CuH₁₀C₁₀P₂O₂I in C2, #5, free holes
functional: r2SCAN + spin-orbit coupling
highest power factor over relaxation time (300 K): 9.7 ×10¹⁰ W/(m K² s)
highest power factor over relaxation time (600 K): 12 ×10¹⁰ W/(m K² s)
highest power factor over relaxation time (900 K): 12 ×10¹⁰ W/(m K² s)

Ba₄Bi₂O in I4/mmm, #139, free carriers (electrons)
functional: r2SCAN + spin-orbit coupling
remark: The undoped crystal's own electrons and holes change the coefficient by 10 μV/K or more up to 10¹⁸ per cm³ at 600 K and up to 10¹⁹ at 900 K, and the second set's often at heavier doping and lower temperature too. Those values hang on the gap, and on giving electrons and holes the same relaxation time. r2SCAN usually makes a gap too narrow. HSE06 gives these bands a gap of 0.48 eV
highest power factor over relaxation time (with a coefficient of at least 100 microvolt per K, 300 K): 2.2 ×10¹⁰ W/(m K² s)
highest power factor over relaxation time (with a coefficient of at least 100 microvolt per K, 600 K): 6.0 ×10¹⁰ W/(m K² s)

MgZnO₂ in I-42d, #122, free carriers (electrons)
functional: HSE06 + spin-orbit coupling
highest power factor over relaxation time (300 K): 2.3 ×10¹⁰ W/(m K² s)
highest power factor over relaxation time (600 K): 6.5 ×10¹⁰ W/(m K² s)
highest power factor over relaxation time (900 K): 12 ×10¹⁰ W/(m K² s)

Mg4Te3S in Pmm2, electrons
functional: HSE06 + spin-orbit coupling
highest power factor over relaxation time (300 K): 2.0 ×10¹⁰ W/(m K² s)
highest power factor over relaxation time (600 K): 6.0 ×10¹⁰ W/(m K² s)
highest power factor over relaxation time (900 K): 13 ×10¹⁰ W/(m K² s)

CuSnAsS₄ in Imma, #74, free holes
functional: HSE06 + spin-orbit coupling
highest power factor over relaxation time (300 K): 23 ×10¹⁰ W/(m K² s)
highest power factor over relaxation time (600 K): 44 ×10¹⁰ W/(m K² s)
highest power factor over relaxation time (900 K): 62 ×10¹⁰ W/(m K² s)

TaRhSn in F-43m, #216, free carriers (electrons)
functional: HSE06 + spin-orbit coupling
highest power factor over relaxation time (with a coefficient of at least 100 microvolt per K, 600 K): 20 ×10¹⁰ W/(m K² s)

Cs₂MgFe(CN)₆ (cesium magnesium ferrocyanide) in Fm-3m, #225, free carriers (electrons)
functional: r2SCAN + spin-orbit coupling
highest power factor over relaxation time (300 K): 26 ×10¹⁰ W/(m K² s)
highest power factor over relaxation time (600 K): 46 ×10¹⁰ W/(m K² s)
highest power factor over relaxation time (900 K): 52 ×10¹⁰ W/(m K² s)

BaGeB₂S₆ in P1, #1, free carriers (electrons)
functional: HSE06 + spin-orbit coupling
highest power factor over relaxation time (300 K): 12 ×10¹⁰ W/(m K² s)
highest power factor over relaxation time (600 K): 24 ×10¹⁰ W/(m K² s)
highest power factor over relaxation time (900 K): 29 ×10¹⁰ W/(m K² s)

ZnBe₂S₃ in Fdd2, #43, free carriers (electrons)
functional: r2SCAN + spin-orbit coupling
highest power factor over relaxation time (300 K): 7.6 ×10¹⁰ W/(m K² s)
highest power factor over relaxation time (600 K): 25 ×10¹⁰ W/(m K² s)
highest power factor over relaxation time (900 K): 44 ×10¹⁰ W/(m K² s)

NaAsF6 in Fm-3m, electrons
functional: HSE06 + spin-orbit coupling
highest power factor over relaxation time (300 K): 3.7 ×10¹⁰ W/(m K² s)
highest power factor over relaxation time (600 K): 10 ×10¹⁰ W/(m K² s)
highest power factor over relaxation time (900 K): 17 ×10¹⁰ W/(m K² s)

TbAgSe₂ in I4₁md, #109, free carriers (electrons)
functional: HSE06 hybrid DFT
highest power factor over relaxation time (with a coefficient of at least 100 microvolt per K, 300 K): 1.9 ×10¹⁰ W/(m K² s)
highest power factor over relaxation time (with a coefficient of at least 100 microvolt per K, 600 K): 33 ×10¹⁰ W/(m K² s)

Sb₂Te₂Se in R3m, #160, free holes
functional: HSE06 + spin-orbit coupling
highest power factor over relaxation time (300 K): 17 ×10¹⁰ W/(m K² s)
highest power factor over relaxation time (600 K): 38 ×10¹⁰ W/(m K² s)
highest power factor over relaxation time (900 K): 61 ×10¹⁰ W/(m K² s)

Ba₂TeF₂ in I4/mmm, #139, free carriers (electrons)
functional: r2SCAN + spin-orbit coupling
highest power factor over relaxation time (with a coefficient of at least 100 microvolt per K, 600 K): 11 ×10¹⁰ W/(m K² s)
highest power factor over relaxation time (with a coefficient of at least 100 microvolt per K, 900 K): 24 ×10¹⁰ W/(m K² s)

MgGaAlTe₄ in I-4, #82, free carriers (electrons)
functional: HSE06 + spin-orbit coupling
highest power factor over relaxation time (with a coefficient of at least 100 microvolt per K, 300 K): 2.3 ×10¹⁰ W/(m K² s)
highest power factor over relaxation time (with a coefficient of at least 100 microvolt per K, 600 K): 8.2 ×10¹⁰ W/(m K² s)
highest power factor over relaxation time (with a coefficient of at least 100 microvolt per K, 900 K): 26 ×10¹⁰ W/(m K² s)

Pb₂(BO₃)Br in P321, #150, free holes
functional: r2SCAN + spin-orbit coupling
highest power factor over relaxation time (300 K): 22 ×10¹⁰ W/(m K² s)
highest power factor over relaxation time (600 K): 42 ×10¹⁰ W/(m K² s)
highest power factor over relaxation time (900 K): 47 ×10¹⁰ W/(m K² s)

Ca₂Bi₂O₇ in Imma, #74, free holes
functional: r2SCAN + spin-orbit coupling
remark: The undoped crystal's own electrons and holes change the coefficient by 10 μV/K or more up to 10¹⁹ per cm³ at 900 K, and the second set's often at heavier doping and lower temperature too. Those values, of which some even have their sign reversed, hang on the gap, and on giving electrons and holes the same relaxation time. r2SCAN usually makes a gap too narrow. HSE06 gives these bands a gap of 1.93 eV
highest power factor over relaxation time (300 K): 19 ×10¹⁰ W/(m K² s)
highest power factor over relaxation time (600 K): 27 ×10¹⁰ W/(m K² s)
highest power factor over relaxation time (900 K): 27 ×10¹⁰ W/(m K² s)

sylvite (muriate of potash), free carriers (electrons)
functional: r2SCAN + spin-orbit coupling
highest power factor over relaxation time (300 K): 2.8 ×10¹⁰ W/(m K² s)
highest power factor over relaxation time (600 K): 7.7 ×10¹⁰ W/(m K² s)
highest power factor over relaxation time (900 K): 14 ×10¹⁰ W/(m K² s)

Ba₂BiTaO₆ in C2/m, #12, free carriers (electrons)
functional: HSE06 + spin-orbit coupling
highest power factor over relaxation time (300 K): 10 ×10¹⁰ W/(m K² s)
highest power factor over relaxation time (600 K): 32 ×10¹⁰ W/(m K² s)
highest power factor over relaxation time (900 K): 52 ×10¹⁰ W/(m K² s)

SrSnSiS₄ in P2₁/m, #11, free carriers (electrons)
functional: r2SCAN + spin-orbit coupling
highest power factor over relaxation time (300 K): 11 ×10¹⁰ W/(m K² s)
highest power factor over relaxation time (600 K): 20 ×10¹⁰ W/(m K² s)
highest power factor over relaxation time (900 K): 27 ×10¹⁰ W/(m K² s)

ZnInGaSe4 in I-4, holes
functional: HSE06 + spin-orbit coupling
highest power factor over relaxation time (300 K): 8.1 ×10¹⁰ W/(m K² s)
highest power factor over relaxation time (600 K): 29 ×10¹⁰ W/(m K² s)
highest power factor over relaxation time (900 K): 55 ×10¹⁰ W/(m K² s)

CuAlSnSe₄ in I-4, #82, free holes
functional: r2SCAN + spin-orbit coupling
remark: The undoped crystal's own electrons and holes change the coefficient by 10 μV/K or more up to 10¹⁸ per cm³ at 900 K, and the second set's often at heavier doping and lower temperature too. Those values hang on the gap, and on giving electrons and holes the same relaxation time. r2SCAN usually makes a gap too narrow. HSE06 gives these bands a gap of 1.52 eV
highest power factor over relaxation time (300 K): 16 ×10¹⁰ W/(m K² s)
highest power factor over relaxation time (600 K): 42 ×10¹⁰ W/(m K² s)
highest power factor over relaxation time (900 K): 56 ×10¹⁰ W/(m K² s)

Ca₅Al₂P₆ in Pbam, #55, free carriers (electrons)
functional: r2SCAN + spin-orbit coupling
remark: The undoped crystal's own electrons and holes change the coefficient by 10 μV/K or more up to 10¹⁹ per cm³ at 900 K, and the second set's often at heavier doping and lower temperature too. Those values hang on the gap, and on giving electrons and holes the same relaxation time. r2SCAN usually makes a gap too narrow. HSE06 gives these bands a gap of 1.19 eV
highest power factor over relaxation time (300 K): 7.3 ×10¹⁰ W/(m K² s)
highest power factor over relaxation time (600 K): 16 ×10¹⁰ W/(m K² s)
highest power factor over relaxation time (900 K): 21 ×10¹⁰ W/(m K² s)

Hg₂SnSiAs₄ in I-4, #82, free holes
functional: r2SCAN + spin-orbit coupling
remark: The undoped crystal's own electrons and holes change the coefficient by 10 μV/K or more up to 10¹⁹ per cm³ at 300 K, up to 10²⁰ at 600 K and up to 10²⁰ at 900 K, and the second set's often at heavier doping and lower temperature too. Those values, of which some even have their sign reversed, hang on the gap, and on giving electrons and holes the same relaxation time. r2SCAN usually makes a gap too narrow
highest power factor over relaxation time (with a coefficient of at least 100 microvolt per K, 300 K): 8.5 ×10¹⁰ W/(m K² s)
highest power factor over relaxation time (with a coefficient of at least 100 microvolt per K, 600 K): 30 ×10¹⁰ W/(m K² s)

Ag4Hg3Sn2Se9 in P1, electrons
functional: HSE06 + spin-orbit coupling
highest power factor over relaxation time (300 K): 1.5 ×10¹⁰ W/(m K² s)
highest power factor over relaxation time (600 K): 4.3 ×10¹⁰ W/(m K² s)
highest power factor over relaxation time (900 K): 7.6 ×10¹⁰ W/(m K² s)

Ba(H₂PO₂)₂ (barium phosphinate) in Ccce, #68, free holes
functional: r2SCAN + spin-orbit coupling
highest power factor over relaxation time (300 K): 8.4 ×10¹⁰ W/(m K² s)
highest power factor over relaxation time (600 K): 16 ×10¹⁰ W/(m K² s)
highest power factor over relaxation time (900 K): 20 ×10¹⁰ W/(m K² s)

PrAlO₃ (praseodymium orthoaluminate) in Pm-3m, #221, free carriers (electrons)
functional: r2SCAN + spin-orbit coupling
highest power factor over relaxation time (300 K): 5.4 ×10¹⁰ W/(m K² s)
highest power factor over relaxation time (600 K): 15 ×10¹⁰ W/(m K² s)
highest power factor over relaxation time (900 K): 27 ×10¹⁰ W/(m K² s)

Sr₃CaS₄ in Cmmm, #65, free holes
functional: HSE06 + spin-orbit coupling
highest power factor over relaxation time (with a coefficient of at least 100 microvolt per K, 300 K): 8.9 ×10¹⁰ W/(m K² s)

La₃AlS₆ in Cmc2₁, #36, free carriers (electrons)
functional: HSE06 + spin-orbit coupling
highest power factor over relaxation time (300 K): 6.1 ×10¹⁰ W/(m K² s)
highest power factor over relaxation time (600 K): 14 ×10¹⁰ W/(m K² s)
highest power factor over relaxation time (900 K): 19 ×10¹⁰ W/(m K² s)

Ba₃TiS₅ in I4/mcm, #140, free carriers (electrons)
functional: r2SCAN + spin-orbit coupling
highest power factor over relaxation time (300 K): 10 ×10¹⁰ W/(m K² s)
highest power factor over relaxation time (600 K): 14 ×10¹⁰ W/(m K² s)
highest power factor over relaxation time (900 K): 14 ×10¹⁰ W/(m K² s)

Mg₁₅ZnO₁₆ in P4/mmm, #123, free holes
functional: r2SCAN + spin-orbit coupling
highest power factor over relaxation time (300 K): 6.1 ×10¹⁰ W/(m K² s)
highest power factor over relaxation time (600 K): 12 ×10¹⁰ W/(m K² s)

BaBiO(BO₃) in Pnma, #62, free carriers (electrons)
functional: r2SCAN + spin-orbit coupling
highest power factor over relaxation time (300 K): 15 ×10¹⁰ W/(m K² s)
highest power factor over relaxation time (600 K): 33 ×10¹⁰ W/(m K² s)
highest power factor over relaxation time (900 K): 43 ×10¹⁰ W/(m K² s)

HfZr₃O₈ in P-1, #2, free carriers (electrons)
functional: r2SCAN + spin-orbit coupling
highest power factor over relaxation time (300 K): 8.7 ×10¹⁰ W/(m K² s)
highest power factor over relaxation time (600 K): 19 ×10¹⁰ W/(m K² s)
highest power factor over relaxation time (900 K): 29 ×10¹⁰ W/(m K² s)